{"compound": "Mg3Bi4", "space_group": "R-3m, no. 166", "method": "HSE06 with spin-orbit coupling", "HSE06 band gap including spin–orbit coupling [eV]": 0.00, "signed inversion gap at the HSE06 level (positive if normal, negative if inverted) [eV]": -1.01, "HSE06 topologically non-trivial gap [eV]": 0.00}